{"formula": "Sn2CaSrTe4", "sg": "P2/m, monoclinic", "case": "negative charge carriers (e⁻)", "xc": "HSE06 + SOC", "Seebeck coefficient at 900 K (doping 1e+18 per cm³) [μV/K]": -578, "Seebeck coefficient at 900 K (doping 1e+19 per cm³) [μV/K]": -385, "Seebeck coefficient at 900 K (doping 1e+20 per cm³) [μV/K]": -221, "Seebeck coefficient at 900 K (doping 1e+21 per cm³) [μV/K]": -109}
{"formula": "CaAlSiN3 (CASN)", "sg": "Cc, monoclinic", "xc": "DFT (r2SCAN)", "density [g/cm³]": 3.25, "energy above competing phases [meV/atom]": -17, "cohesive energy [eV/atom]": 5.64, "experimental value": "CaAlSiN3 (Cmc21): density 3.26 g/cm³ (Eu2+-activated phosphor)"}
{"formula": "AuPtHf", "sg": "I4mm, tetragonal", "xc": "DFT (r2SCAN)", "resistivity times mean free path along worst axis [×10⁻¹⁶ Ω m²]": 18.4}
{"formula": "NbZrTe3", "sg": "C2/m, monoclinic", "xc": "r2SCAN+rVV10", "electrons per atom (filled shells, Te 5p)": 4.3, "band centre from the Fermi level (filled shells, Te 5p) [eV]": -3.67}
{"formula": "Ge34As21Se45 glass (at.%)", "xc": "r2SCAN with HSE06's shift", "remark": "a learned potential made the glass", "refractive index at 1550 nm": 3.060}
{"formula": "Hf3TiS4Se4", "sg": "Cm", "xc": "rVV10", "remark": "without LO-TO splitting", "top optical phonon [cm-1]": 317}
{"formula": "Gd3Ru4Si12", "sg": "Cmce", "xc": "DFT (r2SCAN)", "mean Bader basin volume (Gd) [Å³]": 16.1, "mean Bader basin volume (Ru) [Å³]": 18.8, "mean Bader basin volume (Si) [Å³]": 15.2}
{"formula": "In2La5Ge2", "sg": "Cmce, orthorhombic", "xc": "DFT (r2SCAN)", "volume [Å³/atom]": 31.1}
{"formula": "M-type yttrium tantalate", "case": "negative charge carriers (e⁻)", "xc": "r2SCAN + SOC", "Seebeck coefficient at 900 K (doping 1e+18 per cm³) [μV/K]": -780, "Seebeck coefficient at 900 K (doping 1e+19 per cm³) [μV/K]": -582, "Seebeck coefficient at 900 K (doping 1e+20 per cm³) [μV/K]": -384, "Seebeck coefficient at 900 K (doping 1e+21 per cm³) [μV/K]": -191}
{"formula": "chalcopyrite SnBeP2", "xc": "hybrid DFT (HSE06)", "calculated smallest direct gap [eV]": 1.782}
{"formula": "angelellite (Fe4O11As2)", "xc": "PBEsol+DMFT at 600 K", "share of one kind of magnetic ion in the states at the poorer edge of the gap by DMFT [%]": 42}
{"formula": "Ag2Pt3Pd4", "sg": "C2/m, monoclinic", "xc": "DFT (r2SCAN)", "states at the Fermi level [per eV per atom]": 1.31}